Calculated properties

crystal	symmetry	method	result
YPo	P63/mmc	N12	conventional cell volume (4 atoms) 123.0 Å³; volume per atom 30.74 Å³
Pt2CuF12	P-1	r2SCAN+rVV10	conventional cell volume (15 atoms) 179.2 Å³
RuPt	Pmma	DFT-PBEsol	conventional cell volume 56.76 Å³; number of formula units Z 2
chromic sulphate	R-3	B3LYP	conventional cell volume (hexagonal axes, Z = 6) 1316 Å³